Simulation summary

formula & space group & method & result \\
\hline
MgZrRh & Pnma & r2SCAN & size of the Zr NMR quadrupolar coupling C$_{Q}$ 7.54 MHz; frequency of the uppermost Zr NQR line 2.22 MHz; rhodium electric field gradient (V$_{zz}$) 6.39 ×10²¹ V/m²; asymmetry parameter of the electric field gradient at Rh 0.63 \\
RuOF$_{3}$ & P2$_{1}$2$_{1}$2$_{1}$ & r2SCAN & size of the O NMR quadrupolar coupling C$_{Q}$ 4.77 MHz; frequency of the uppermost O NQR line 1.29 MHz \\
BaLa2VO5 & Immm & r2SCAN+U & size of the La NMR quadrupolar coupling C$_{Q}$ 71.7 MHz; frequency of the uppermost La NQR line 15.3 MHz; vanadium electric field gradient (V$_{zz}$) -7.49 ×10²¹ V/m²; asymmetry parameter of the electric field gradient at V 0.05; size of the V NMR quadrupolar coupling C$_{Q}$ 9.41 MHz; frequency of the uppermost V NQR line 2.02 MHz \\
Ir$_{2}$CrAl & P4/mmm & r2SCAN & size of the Al NMR quadrupolar coupling C$_{Q}$ 2.31 MHz; frequency of the uppermost Al NQR line 0.694 MHz \\
cesium lanthanum cerium selenide Cs₂La₂CeSe₆ & #12 & r2SCAN+rVV10 & size of the La NMR quadrupolar coupling C$_{Q}$ 28.6 MHz; frequency of the uppermost La NQR line 6.12 MHz; cerium electric field gradient (V$_{zz}$) 4.95 ×10²¹ V/m²; asymmetry parameter of the electric field gradient at Ce 0.15 \\
Co$_{3}$B$_{7}$O$_{13}$I & R3c & r2SCAN+U & size of the I NMR quadrupolar coupling C$_{Q}$ 38.6 MHz; frequency of the uppermost I NQR line 11.4 MHz \\
CaLa$_{2}$CBi & P4/mmm & r2SCAN+rVV10 & size of the La NMR quadrupolar coupling C$_{Q}$ 196 MHz; frequency of the uppermost La NQR line 42.0 MHz; carbon electric field gradient (V$_{zz}$) 1.23 ×10²¹ V/m²; asymmetry parameter of the electric field gradient at C 0.00; bismuth electric field gradient (V$_{zz}$) -10.5 ×10²¹ V/m²; asymmetry parameter of the electric field gradient at Bi 0.00 \\
SrMgAgSn$_{2}$ & I$\bar{4}$m2 & r2SCAN & size of the Mg NMR quadrupolar coupling C$_{Q}$ 3.91 MHz; frequency of the uppermost Mg NQR line 1.17 MHz; silver electric field gradient (V$_{zz}$) -2.84 ×10²¹ V/m²; asymmetry parameter of the electric field gradient at Ag 0.00; tin electric field gradient (V$_{zz}$) -10.7 ×10²¹ V/m²; asymmetry parameter of the electric field gradient at Sn 0.80 \\
Cd2OS & Cmc21 & r2SCAN & size of the S NMR quadrupolar coupling C$_{Q}$ 5.27 MHz; frequency of the uppermost S NQR line 2.71 MHz \\
stillwellite-type PrGeBO$_{5}$ & P3$_{1}$ & r2SCAN & size of the B NMR quadrupolar coupling C$_{Q}$ 0.514 MHz; frequency of the uppermost B NQR line 0.285 MHz \\
KLa2TaO6 & C2/m & r2SCAN & size of the Ta NMR quadrupolar coupling C$_{Q}$ 1714 MHz; frequency of the uppermost Ta NQR line 367 MHz \\
MgMnGa2 & P4/mmm & r2SCAN & size of the Mn NMR quadrupolar coupling C$_{Q}$ 7.22 MHz; frequency of the uppermost Mn NQR line 2.17 MHz; gallium electric field gradient (V$_{zz}$) -4.06 ×10²¹ V/m²; asymmetry parameter of the electric field gradient at Ga 0.63; size of the Ga NMR quadrupolar coupling C$_{Q}$ 16.8 MHz; frequency of the uppermost Ga NQR line 8.93 MHz \\
C$_{14}$H$_{13}$NO$_{6}$Zn & P$\bar{1}$ & r2SCAN+rVV10 & size of the Zn NMR quadrupolar coupling C$_{Q}$ 9.63 MHz; frequency of the uppermost Zn NQR line 2.60 MHz \\
magnesium iridium copper boride Mg₂Ir₅CuB₂ & #127 & r2SCAN & size of the Cu NMR quadrupolar coupling C$_{Q}$ 6.76 MHz; frequency of the uppermost Cu NQR line 3.38 MHz; boron electric field gradient (V$_{zz}$) 0.49 ×10²¹ V/m²; size of the B NMR quadrupolar coupling C$_{Q}$ 0.480 MHz; frequency of the uppermost B NQR line 0.240 MHz \\
C$_{18}$H$_{20}$Cu$_{2}$I$_{2}$N$_{2}$O$_{4}$S$_{2}$ & P$\bar{1}$ & r2SCAN+rVV10 & size of the Cu NMR quadrupolar coupling C$_{Q}$ 20.1 MHz; frequency of the uppermost Cu NQR line 10.3 MHz; sulfur electric field gradient (V$_{zz}$) -21.8 ×10²¹ V/m²; asymmetry parameter of the electric field gradient at S 0.66; size of the S NMR quadrupolar coupling C$_{Q}$ 36.7 MHz; frequency of the uppermost S NQR line 19.6 MHz \\
NbRuB$_{3}$ & Cmcm & r2SCAN & size of the Ru NMR quadrupolar coupling C$_{Q}$ 51.9 MHz; frequency of the uppermost Ru NQR line 14.0 MHz \\